First-principles data

SbVS4 (space group P2/m) / r²SCAN+D3(BJ) / average interlayer spacing 5.792 Å